First-principles data

Crystal, Space group, System, Method, Remark, Result
rhombohedral AcRh2Sn, "R-3m, rhombohedral", -, DFT (r2SCAN), -, Ac-site Vzz -37.7 ×10²¹ V/m²; electric field gradient asymmetry η at the actinium nucleus 0.00; Rh-site Vzz 8.02 ×10²¹ V/m²; electric field gradient asymmetry η at the rhodium nucleus 0.00; Sn-site Vzz 15.7 ×10²¹ V/m²; electric field gradient asymmetry η at the tin nucleus 0.00
tetragonal CuInGa4Se8, "P-42m, tetragonal", -, r2SCAN+rVV10, -, bulk modulus K 47 GPa
orthorhombic Zr3MnSi2, "Pnma, orthorhombic", -, DFT (r2SCAN), -, Mn-site Vzz 2.94 ×10²¹ V/m²; electric field gradient asymmetry η at the manganese nucleus 0.22; abs(CQ) for Mn 23.5 MHz; Mn NQR frequency ν_NQR (highest line) 6.98 MHz
hexagonal ZrOs2(0001), "P6_3/mmc, hexagonal", Zr termination above 3 Os, DFT (r2SCAN), -, work function Φ 2.55 eV
monoclinic ferrous molybdate, "C2, monoclinic", -, r2SCAN+U, -, largest on-site spin moment (sphere-integrated) 3.41 Bohr magnetons; stabilization energy of the best altermagnetic state over the best competing magnetic state -17 meV per magnetic atom
h-thulium orthoferrite, -, -, r2SCAN+U, without LO-TO splitting, top zone-centre optical mode 718 cm⁻¹
β-gallium sesquioxide, "C2/m, monoclinic", -, DFT (r2SCAN), -, maximum directional lattice thermal conductivity at 300 K from the Boltzmann transport equation with r2SCAN 22.23 W/(m K); relative increase in r²SCAN κ_lat at T = 300 K on removing phonon-isotope scattering 1.0 %
cubic Y3InN, "Pm-3m, cubic", -, DFT-PBEsol, -, bulk modulus K 94 GPa